At the r2SCAN level, trigonal CsRb3C2N4 (P-3m1) shows a total magnetic moment of 0.00 μB per formula unit.
According to r2SCAN, hexagonal barium arsenate chloride (Ba5(AsO4)3Cl) (P63/m) has a total magnetic moment of 0.00 μB per formula unit.
According to r2SCAN, orthorhombic IrCa2LiN2 (Pmmm) has a total magnetic moment of 0.00 μB per formula unit.
At the HSE06 level, monoclinic AuCuBaF6 (C2) shows a total magnetic moment of 0.00 μB per formula unit.
At the r2SCAN+U+rVV10 level, ε-diiron trioxide shows a total magnetic moment of 0.00 μB per formula unit.
At the rev-vdW-DF2 level, Co2CrS4 (I-42m) (remark: another spin order may be lower) shows a total magnetic moment of 1.66 μB per formula unit.
At the PBE level, monoclinic Li4CsF5 (C2/m) shows a total magnetic moment of 0.00 μB per formula unit.
At the r2SCAN+U level, rhombohedral MgCoTiP3O12 (R3c) shows a total magnetic moment of 0.00 μB per formula unit.
At the PBE+U level, rhombohedral NiFe3Na4O8 (R-3m) (remark: another spin order may be lower) shows a total magnetic moment of 16.0 μB per formula unit.
According to r2SCAN+U, monoclinic VMnAc2O6 (C2/m) has a total magnetic moment of 0.00 μB per formula unit.
At the HSEsol level, rhombohedral GaSi4C4N (R3m) shows a total magnetic moment of 0.00 μB per formula unit.
According to r2SCAN, Co2Ir (I4/mcm) (remark: another spin order may be lower) has a total magnetic moment of 4.51 μB per formula unit.
At the r2SCAN level, Sm5Tl2 (C2/c) (remark: 4f moments left out) shows a total magnetic moment of 0.00 μB per formula unit.
According to r2SCAN+rVV10, monoclinic HgPbI4 (Cm) has a total magnetic moment of 0.00 μB per formula unit.
At the r2SCAN+rVV10 level, Ta2Co3Si (P63/mmc) shows a total magnetic moment of 0.4 μB per formula unit.
At the r2SCAN level, orthorhombic Sn6NiEr2 (Amm2) (remark: 4f moments left out) shows a total magnetic moment of 0.00 μB per formula unit.
At the HSE12s level, tetragonal Pd2CuV (I-4m2) (remark: another spin order may be lower) shows a total magnetic moment of 2.51 μB per formula unit.
According to LDA, GaVCSi (P3m1) has a total magnetic moment of 0.43 μB per formula unit.
At the r2SCAN level, orthorhombic CdLi2Cl4 (Imma) shows a total magnetic moment of 0.00 μB per formula unit.
At the r2SCAN level, hexagonal Ru3V (P63/mmc) shows a total magnetic moment of 0.31 μB per formula unit.
At the r2SCAN+rVV10 level, CsSr2Cl5 (I4/mcm) shows a total magnetic moment of 0.00 μB per formula unit.
At the r2SCAN+U level, monoclinic CdCeF6 (P21/m) shows a total magnetic moment of 0.00 μB per formula unit.
At the MS1 level, tetragonal PdAuPt4Co2 (P4mm) (remark: another spin order may be lower) shows a total magnetic moment of 5.45 μB per formula unit.
According to r2SCAN, orthorhombic GaTa (Pnma) has a total magnetic moment of 0.00 μB per formula unit.
According to r2SCAN, tetragonal Sn2Ni4Sr (I4/mcm) has a total magnetic moment of 0.00 μB per formula unit.
According to r2SCAN, monoclinic VSbSe4O12 (P21/c) has a total magnetic moment of 2.00 μB per formula unit.
At the r2SCAN level, Ba4TcO6 (P4/mmm) shows a total magnetic moment of 0.00 μB per formula unit.
According to r2SCAN, tetragonal La2GeH2 (I4/mmm) has a total magnetic moment of 0.00 μB per formula unit.
At the rev-vdW-DF2 level, BaCd2BiSb (Pnma) shows a total magnetic moment of 0.00 μB per formula unit.
At the r2SCAN+rVV10 level, tetragonal AlSmCaO4 (I4mm) (remark: 4f moments left out) shows a total magnetic moment of 0.00 μB per formula unit.
According to RPBE, orthorhombic MnOsO4 (Cmmm) (remark: doubtful: it relaxed to a cell whose proportions differ from the given one's by over 8%) has a total magnetic moment of 2.44 μB per formula unit.
At the r2SCAN+rVV10 level, hexagonal TiNi3Te5 (P63mc) (remark: the magnetic order is undecided) shows a total magnetic moment of 0.00 μB per formula unit.